Calculations on hexagonal Ba2Sr3Bi3 (space group P63/mcm) with r2SCAN+rVV10 yield an intraband plasma frequency of 0.82 eV, a √⟨v_F²⟩ of 2.78 ×10⁵ m/s, a resistivity–mean free path product (ρλ) of 211 ×10⁻¹⁶ Ω m², a lowest plasma frequency ωp of 0.49 eV, a maximum plasma frequency of 1.24 eV and a resistivity–mean free path product along the best axis of 98.1 ×10⁻¹⁶ Ω m².

With DFT (r2SCAN), we obtain for tetragonal Mg5AgIn4 (space group P4/mmm) an intraband plasma frequency of 7.92 eV, a √⟨v_F²⟩ of 12.0 ×10⁵ m/s, a resistivity–mean free path product (ρλ) of 10.1 ×10⁻¹⁶ Ω m², a lowest plasma frequency ωp of 7.04 eV, a maximum plasma frequency of 8.32 eV and a resistivity–mean free path product along the best axis of 9.47 ×10⁻¹⁶ Ω m².